crystal & symmetry & theory & result \\
\hline
NpH2Br8 & C2/m & r2SCAN+rVV10 & unit cell volume (22 atoms) 658.5 Å³ \\
PtV2Si2 & No. 71 & r²SCAN & unit cell volume 137.3 Å³; number of formula units Z 2 \\
Hf2N2Te & Immm & r2SCAN+rVV10 & unit cell volume 189.5 Å³; number of atoms in the cell 10; volume per atom 18.95 Å³ \\
AlBN2 & No. 164 & rev-vdW-DF2 & unit cell volume 99.09 Å³; number of formula units Z 2 \\
CdZnS2 & R3m & PET-MAD-S 1.6 (machine-learned potential) & unit cell volume (hexagonal axes) 268.4 Å³; number of formula units Z 3 \\
Zn2TiHf & No. 123 & GGA-PBEsol & unit cell volume (4 atoms) 64.57 Å³ \\
lanthanum hexaferrite & No. 194 & r2SCAN+U & unit cell volume (64 atoms) 690.6 Å³; volume per atom 10.79 Å³ \\
ZrYAs & No. 129 & r²SCAN & unit cell volume (Z = 2) 134.3 Å³ \\
HfRbCsCl6 & No. 216 & GGA-PBE & unit cell volume (36 atoms) 1184 Å³ \\
Al3Co & No. 123 & RPBE & unit cell volume (4 atoms) 58.15 Å³ \\
SnAg2SSe2 & No. 36 & r²SCAN & unit cell volume 638.3 Å³; number of atoms in the cell 24; volume per atom 26.60 Å³ \\
Sr2ZrCrO6 & P4/mmm & PET-OMat-S (machine-learned potential) & unit cell volume 132.0 Å³; number of atoms in the cell 10; volume per atom 13.20 Å³ \\